Compound, Symmetry, lab value, Theory, "r²SCAN+rVV10 κ_l,avg at T = 300 K [W/(m·K)]", "κ_lat along the lowest-conductivity axis (T = 300 K, BTE, r²SCAN) [W/(m·K)]", Wave-like tunneling fraction of the lattice thermal conductivity at 300 K from the Boltzmann transport equation with r2SCAN [%], Average phonon linewidth-to-frequency ratio at 300 K from the Boltzmann transport equation with r2SCAN [%], Anisotropy factor κ_lat(max)/κ_lat(min) at T = 300 K from the BTE with the r2SCAN meta-GGA
rock-salt KCl, Fm-3m, thermal conductivity 6.6 W/(m K) (298 K), Boltzmann equation in r²SCAN+rVV10, 6.90, 6.90, 2, 2.9, 1.00